r2SCAN gives Ba8In3Pd2 (C2/m, No. 12) a 5p-projected electron count per In site in the occupied bands of 3.0 and an indium 5p band centre (filled states only, Fermi level at zero) of -0.94 eV.
r²SCAN+rVV10 predicts that C6H8N2O (P21/c) has an E_above_hull of 159 meV/atom, an atomisation energy per atom of 4.76 eV per atom and a D_calc of 1.38 g cm⁻³.
r2SCAN gives Si5Tc3U2 (P4/mnc, No. 128) an average volume of uranium atoms by Bader partitioning of 20.0 Å³, an average volume of technetium atoms by Bader partitioning of 16.8 Å³ and an average volume of silicon atoms by Bader partitioning of 14.8 Å³.
r²SCAN+SOC gives CrF3 (chromium(III) fluoride) (Pm-3m, No. 221) a Cr orbital magnetic moment (spin quantization axis along a) of -0.029 μB.
rev-vdW-DF2 gives C54 Al2Ru (ε_biax = +0.5% in the (100) plane) a lowest zone-center optical phonon frequency (negative if imaginary) of 127.2 cm^-1.
r2SCAN gives Mn3Co2Ge5 (P2/m) (remark: the magnetic order is undecided) a maximum atomic magnetic moment μ_max of 3.26 μB, a μ_0M_s of 0.13 T, an unsigned degree of spin polarisation at E_F of 3 % and an energy of the lowest non-ferromagnetic order relative to the ferromagnetic state of -3 meV per magnetic atom.
r²SCAN with HSE06 band edges gives the point defect Si_Al in Al4C4Si (P6_3mc, No. 186) (2a (0, 0, 0), allowed μ_i giving the lowest defect ΔH_f) (remark: further charges may be stable) a formation energy with the Fermi level at midgap of -0.36 eV.
r2SCAN gives Al2Mg9Sr (I4_1/amd, No. 141) an ε_2^inter(0.5 eV) of 89, an ε_2^inter(0.75 eV) of 81, an ε_2^inter(1 eV) of 76, an ε_2^inter(1.25 eV) of 60, an ε_2^inter(1.5 eV) of 43 and an ε_2^inter(2 eV) of 23.
PBEsol predicts that GeIn4Sb2Te (I-42m, No. 121) has a c44 of 26.00 GPa, a Hill-averaged Poisson ratio of 0.297, a polycrystalline longitudinal sound velocity of 3.498 km s⁻¹, a S-wave velocity of the polycrystalline material of 1.880 km s⁻¹ and a Debye characteristic temperature from elastic data of 193.9 K.
r2SCAN predicts that AuNbPdRh (I-4m2, No. 119) has a stiffness coefficient c11 of 278 GPa, a stiffness coefficient c12 of 206 GPa, a stiffness coefficient c13 of 187 GPa, a stiffness coefficient c33 of 320 GPa, a stiffness coefficient c44 of 112 GPa and a stiffness coefficient c66 of 132 GPa.
r²SCAN+U gives GaNiO3 (P-1, No. 2) (evaluated at temperature T = 600 K) a lattice heat conductivity of 6.3 W m-1 K-1, a lattice thermal conductivity κ_pure of isotopically pure material of 6.3 W m-1 K-1, a lattice thermal conductivity κ_L for 100 nm grains of 4.7 W m-1 K-1, a phonon thermal diffusivity of 1.6 mm²/s, a volumetric heat capacity at constant volume of 4.03 MJ/(m³ K) and a heat-capacity-weighted anharmonic linewidth (% of frequency) of 3.4.
r2SCAN predicts that CaCN2 (calcium cyanamide) (R-3m, No. 166) has a formation enthalpy of -1.03 eV per atom. When CaCN2 (R-3m) is measured, the formation enthalpy is -85 kcal/mol (298 K).